First-principles data

CsBe4B3O9 [Pnma] was studied in r²SCAN, where its ω_max equals 1499 cm⁻¹, its maximum ω_LO(Γ) equals 1499 cm⁻¹, its phonon band centre equals 622 cm⁻¹, its Θ_D from the first moment of the phonon DOS equals 1192 K, its width of the largest phonon bandgap equals 126 cm⁻¹ and its E_ZPE equals 115.6 meV atom⁻¹.